First-principles data

Formula  Symmetry  Functional  Remark  Result
Si7P8  C2/m  HSE  -  unit cell volume (Z = 4) 1372 Å³; volume per atom 22.86 Å³
GeSi5  Imm2  r²SCAN  -  cell volume V 246.0 Å³; number of atoms in the cell 12
TaAl4  R-3m  r2SCAN+SOC  -  conventional cell volume (hexagonal axes, Z = 3) 249.0 Å³
Ag2In2SSe3  C2  DFT-LDA  -  unit-cell volume (16 atoms) 408.8 Å³
KNi2IO6  R3  PET-OMat-S (machine-learned potential)  not the ground state  cell volume V (hexagonal axes, Z = 3) 377.0 Å³; volume per atom 12.57 Å³
WAs2  I4/mmm  PBE+D3(BJ)  -  volume of the unit cell (6 atoms) 104.5 Å³
InGeS3  R-3  HSE  -  unit cell volume (hexagonal axes) 749.4 Å³; number of atoms in the cell 30
PtNi3Si4  Cmc21  r²SCAN  -  volume of the unit cell 408.2 Å³; number of formula units Z 4
BaCaTiO4  I4mm  GGA-PBEsol  -  unit cell volume (14 atoms) 193.8 Å³
MoIrCuAl3  P2/m  GGA-PBEsol  -  unit cell volume 101.3 Å³; number of formula units Z 1; volume per atom 16.89 Å³
Ba3WInP4  P21/c  r²SCAN  -  cell volume V 1189 Å³; number of atoms in the cell 36
TaPtSi  F-43m  GGA-PBEsol  -  conventional cell volume 210.8 Å³; number of formula units Z 4